Task: estimate the r2SCAN meta-GGA result for Al3PTe2 (I4/mmm).
Answer: cell volume V (12 atoms) 280.8 Å³

Q: What does r2SCAN meta-GGA give for ordered In0.5Ga0.5BSb2 (P1)?
A: The unit cell volume (24 atoms) is 590.2 Å³.

Q: What does DFT (PBEsol) give for Cs2NaInBr4 (P2/m)?
A: The volume of the conventional unit cell is 302.7 Å³, the number of formula units Z is 1 and the volume per atom is 37.84 Å³.

Q: What does r2SCAN+rVV10 give for Cu4SnS4 (I-42m)?
A: The unit cell volume is 326.9 Å³, the number of formula units Z is 2 and the volume per atom is 18.16 Å³.

Q: What does r2SCAN meta-GGA give for Ba2PdMoTe4 (P1)?
A: The cell volume V (Z = 6) is 1664 Å³ and the volume per atom is 34.67 Å³.

Q: What does DFT-LDA give for Cd2STe (I-42d)?
A: The volume of the conventional unit cell is 443.9 Å³, the number of formula units Z is 4 and the volume per atom is 27.74 Å³.

Q: What does r2SCAN meta-GGA give for BaTbAgS3 (C2/m)?
A: The volume of the conventional unit cell is 597.4 Å³ and the number of formula units Z is 4.

Task: estimate the DFT-LDA result for ordered In0.5Al0.5P (R-3m).
Answer: unit-cell volume (hexagonal axes) 215.8 Å³ and number of atoms in the cell 12

Q: What does DFT (PBEsol) give for wurtzite-derived Mg2SbN3?
A: The conventional cell volume (Z = 4) is 325.5 Å³.

Q: What does MACE-MPA-0 (machine-learned potential) give for Y3PBi2 (P-3m1)?
A: The unit cell volume is 169.9 Å³, the number of formula units Z is 1 and the volume per atom is 28.32 Å³.

Task: estimate the DFT (PBE) result for NiHfTa2O8 (Cmm2).
Answer: volume of the unit cell 285.8 Å³, number of formula units Z 2 and volume per atom 11.91 Å³

Q: What does r2SCAN meta-GGA give for MgSc5S6 (C2/m)?
A: The unit cell volume is 423.8 Å³ and the number of atoms in the cell is 24.

Task: estimate the PET-MAD-S 1.6 (machine-learned potential) result for AlSb.
Answer: unit cell volume 236.4 Å³, number of atoms in the cell 8 and volume per atom 29.55 Å³

Task: estimate the r2SCAN+rVV10 result for AgInS2 (P-4m2).
Answer: conventional cell volume 96.72 Å³ and number of atoms in the cell 4

Task: estimate the HSE06 hybrid DFT result for ordered Mg0.5Zn0.25Hg0.25Te (Aem2).
Answer: conventional cell volume 1051 Å³ and number of atoms in the cell 32

Q: What does r2SCAN meta-GGA give for SrGa4 (I4/mmm)?
A: The conventional cell volume is 209.7 Å³ and the number of atoms in the cell is 10.

Task: estimate the MACE-MPA-0 (machine-learned potential) result for Ga2GeSe (I-42d).
Answer: unit cell volume 394.6 Å³ and number of formula units Z 4

Q: What does LAK give for antiperovskite Lu3AlC?
A: The cell volume V (5 atoms) is 107.0 Å³.

Q: What does rVV10 give for LaTa2Si2C (P4/mmm)?
A: The cell volume is 107.6 Å³, the number of formula units Z is 1 and the volume per atom is 17.93 Å³.

Q: What does DFT (PBEsol) give for NdB4 (P4/mbm)?
A: The unit-cell volume (Z = 4) is 211.2 Å³.

Q: What does r2SCAN meta-GGA give for BaMn3Se4 (P-43m)?
A: The cell volume V is 236.6 Å³ and the number of atoms in the cell is 8.

Task: estimate the DFT (PBE) result for PtPdCo2Si3Ge (Pm).
Answer: volume of the conventional unit cell (Z = 1) 110.5 Å³

Q: What does HSE06 hybrid DFT give for CoSn2 (I4/mcm)?
A: The cell volume V (Z = 4) is 212.4 Å³.

Q: What does DFT (PBEsol) give for Mg5CdS3Se3 (Pmm2)?
A: The unit cell volume (12 atoms) is 231.1 Å³.

Q: What does r2SCAN meta-GGA give for Y2O2S (Amm2)?
A: The unit cell volume is 177.1 Å³ and the number of formula units Z is 2.

Task: estimate the DFT (PBEsol) result for Nb3PdO8 (Cm).
Answer: cell volume (24 atoms) 363.1 Å³

Q: What does r2SCAN meta-GGA give for CuNiCo4S8 (F-43m)?
A: The volume of the conventional unit cell is 820.8 Å³, the number of formula units Z is 4 and the volume per atom is 14.66 Å³.

Q: What does r2SCAN+D3 give for Cs3Pt (P63/mcm)?
A: The cell volume V (8 atoms) is 602.7 Å³ and the volume per atom is 75.34 Å³.

Task: estimate the r2SCAN meta-GGA result for GaAlNSb (Pmm2).
Answer: unit-cell volume (4 atoms) 74.06 Å³

Q: What does r2SCAN meta-GGA give for FeGa6Sn2 (Amm2)?
A: The unit cell volume (18 atoms) is 337.5 Å³.

Task: estimate the rVV10 result for NbCo2Fe (P4/mmm) (remark: not the ground state).
Answer: conventional cell volume 52.36 Å³, number of atoms in the cell 4 and volume per atom 13.09 Å³

Task: estimate the r2SCAN meta-GGA result for Hf2CN4 (P-3m1).
Answer: unit cell volume 86.02 Å³ and number of formula units Z 1